orthorhombic Ba₄SrS₅ in Immm, at a temperature of 600 K | r²SCAN+rVV10 | heat-carrier mean free path (median): 31 nm | κ-weighted median phonon speed: 2.1 km s⁻¹ | median τ of heat-carrying phonons: 13 ps
KNiPS4 in P42/mnm, at 300 K | r²SCAN+rVV10 | heat-carrier mean free path (median): 5.5 nm | κ-weighted median phonon speed: 2.6 km s⁻¹ | median τ of heat-carrying phonons: 1.7 ps
orthorhombic HgZn₃Se₄ in Pmn2₁, at a temperature of 300 K | r²SCAN+rVV10 | heat-carrier mean free path (median): 55 nm | κ-weighted median phonon speed: 1.7 km s⁻¹ | median τ of heat-carrying phonons: 32 ps
monoclinic GeP in C2/m, at 600 K | r²SCAN+rVV10 | heat-carrier mean free path (median): 47 nm | κ-weighted median phonon speed: 2.4 km s⁻¹ | median τ of heat-carrying phonons: 17 ps
monoclinic EuTaO₄ (europium tantalate) in P2/c, at a temperature of 600 K | r2SCAN | heat-carrier mean free path (median): 14 nm | κ-weighted median phonon speed: 2.7 km s⁻¹ | median τ of heat-carrying phonons: 4.7 ps
monoclinic Ga₃AsSe₃ in Cm, at a temperature of 600 K | r²SCAN+rVV10 | heat-carrier mean free path (median): 25 nm | κ-weighted median phonon speed: 1.9 km s⁻¹ | median τ of heat-carrying phonons: 13 ps
Ca5As4P4 in C2/m, at 300 K | r2SCAN | heat-carrier mean free path (median): 25 nm | κ-weighted median phonon speed: 2.8 km s⁻¹ | median τ of heat-carrying phonons: 8.4 ps
double perovskite lanthanum magnesium titanate, at a temperature of 600 K | r2SCAN | heat-carrier mean free path (median): 27 nm | κ-weighted median phonon speed: 3.3 km s⁻¹ | median τ of heat-carrying phonons: 6.8 ps
triclinic ZnCrP₂O₇ in P1̄, at a temperature of 300 K | r²SCAN+U | heat-carrier mean free path (median): 11 nm | κ-weighted median phonon speed: 3.2 km s⁻¹ | median τ of heat-carrying phonons: 3.0 ps
rhombohedral FeGaF₆ in R3̄, at a temperature of 300 K | r²SCAN+U | heat-carrier mean free path (median): 19 nm | κ-weighted median phonon speed: 3.2 km s⁻¹ | median τ of heat-carrying phonons: 5.7 ps
Y₂ZnSe₄ spinel, at a temperature of 300 K | r²SCAN+rVV10 | heat-carrier mean free path (median): 74 nm | κ-weighted median phonon speed: 2.1 km s⁻¹ | median τ of heat-carrying phonons: 31 ps
Mg3HgS4 in P-43m, at 300 K | r2SCAN | heat-carrier mean free path (median): 20 nm | κ-weighted median phonon speed: 2.4 km s⁻¹ | median τ of heat-carrying phonons: 6.7 ps
warwickite MgScO(BO₃), at a temperature of 300 K | r2SCAN | heat-carrier mean free path (median): 23 nm | κ-weighted median phonon speed: 4.0 km s⁻¹ | median τ of heat-carrying phonons: 4.7 ps
Ba2SiSe2S2 in P21/m, at 300 K | r²SCAN+rVV10 | heat-carrier mean free path (median): 4.8 nm | κ-weighted median phonon speed: 1.7 km s⁻¹ | median τ of heat-carrying phonons: 2.6 ps
CuNiF6 in R-3, at 600 K | r²SCAN+U | heat-carrier mean free path (median): 10 nm | κ-weighted median phonon speed: 3.3 km s⁻¹ | median τ of heat-carrying phonons: 2.7 ps
K2PdH4 in I4/mmm, at 300 K | r2SCAN | heat-carrier mean free path (median): 14 nm | κ-weighted median phonon speed: 1.8 km s⁻¹ | median τ of heat-carrying phonons: 7.1 ps